DFT results

TaNbSiGe (Pmm2)
functional: CHGNet 0.3.0 (machine-learned potential)
remark: doubtful: it relaxed to a cell whose proportions differ from the given one's by over 8%
unit-cell volume: 134.3 Å³
number of formula units Z: 2

KPtO2 (P2/m)
functional: r2SCAN
cell volume: 114.6 Å³
number of atoms in the cell: 8

CuHg2BSe4 (I-42m)
functional: r²SCAN+rVV10
unit cell volume: 357.6 Å³
number of atoms in the cell: 16

RbIO3 (R3m)
functional: vdW-DF3-opt2
volume of the unit cell (hexagonal axes, Z = 3): 271.2 Å³

Y2Ir5GeB2 (P4/mbm)
functional: r2SCAN
unit cell volume: 287.6 Å³
number of formula units Z: 2

BaY2ZnO5 (Pnma)
functional: r2SCAN
volume of the unit cell (36 atoms): 497.9 Å³
volume per atom: 13.83 Å³

PbGeZr2O6 (P4/mmm)
functional: SevenNet-l3i5 (machine-learned potential)
volume of the conventional unit cell (Z = 1): 145.8 Å³
volume per atom: 14.58 Å³

Al4N2PSb (Pm)
functional: BLYP
conventional cell volume: 136.9 Å³
number of atoms in the cell: 8
volume per atom: 17.12 Å³

AcReO4F2 (P1)
functional: r2SCAN
unit cell volume: 139.9 Å³
number of formula units Z: 1

B1 AlP
functional: r2SCAN
unit-cell volume (8 atoms): 128.4 Å³

NiAs-type TiSb
functional: LDA
unit cell volume: 83.32 Å³
number of atoms in the cell: 4

MgZnSe2 (P-4m2)
functional: SCAN+rVV10
cell volume: 96.47 Å³
number of formula units Z: 1

TaNbWMo (P4mm)
functional: OFR2
conventional cell volume (4 atoms): 65.96 Å³

α-GeTe (R3m)
functional: OFR2
cell volume (hexagonal axes, Z = 3): 158.8 Å³

Rb2Na4O3 (P-3m1)
functional: r²SCAN+rVV10
volume of the conventional unit cell: 162.6 Å³
number of atoms in the cell: 9

L10 FePt
functional: SCAN
cell volume V: 26.93 Å³
number of atoms in the cell: 2

C10H8 (P21/c)
functional: HSE06+D3
cell volume (Z = 2): 343.2 Å³
volume per atom: 9.533 Å³

Pb2SeTe (R-3m)
functional: r²SCAN+rVV10
cell volume (hexagonal axes, 12 atoms): 377.4 Å³

Cs3AgGe4 (Pmmn)
functional: r2SCAN
cell volume: 593.3 Å³
number of formula units Z: 2

CdZnPb2Bi4 (I-4)
functional: LDA
volume of the conventional unit cell: 565.2 Å³
number of atoms in the cell: 16
volume per atom: 35.32 Å³

MgGeN2 (R3m)
functional: PET-OMat-S (machine-learned potential)
volume of the unit cell (hexagonal axes): 147.8 Å³
number of atoms in the cell: 12

CoSnO3 (R-3)
functional: PBEsol
cell volume V (hexagonal axes): 336.0 Å³
number of formula units Z: 6

HfTi2In3 (P-3m1)
functional: r²SCAN+D3(BJ)
unit cell volume: 118.6 Å³
number of formula units Z: 1
volume per atom: 19.77 Å³

BaNiPF (P4/nmm)
functional: r²SCAN+rVV10
cell volume V: 147.5 Å³
number of formula units Z: 2

orthorhombic GeS
functional: rVV10
volume of the conventional unit cell (Z = 4): 177.5 Å³

Y2Zr2S7 (C2/m)
functional: PBEsol
unit cell volume (22 atoms): 606.8 Å³
volume per atom: 27.58 Å³

RuRhAl2 (Fm-3m)
functional: PBEsol
conventional cell volume (16 atoms): 209.6 Å³

BaSeS (Cc)
functional: PET-OMAD-S+D3(BJ) (machine-learned potential)
cell volume: 345.4 Å³
number of formula units Z: 4

YGa2AlO6 (R3)
functional: MACE-MPA-0+D3(BJ) (machine-learned potential)
cell volume V (hexagonal axes, Z = 3): 310.5 Å³

Ca2RhAgC (P4/mmm)
functional: r2SCAN
volume of the unit cell (5 atoms): 100.8 Å³

In3Ga2As2Sb3 (R3m)
functional: HSE06
unit cell volume (hexagonal axes, 30 atoms): 898.5 Å³
volume per atom: 29.95 Å³

Sn3Si5GeC9 (P31m)
functional: PBEsol
cell volume V: 221.9 Å³
number of formula units Z: 1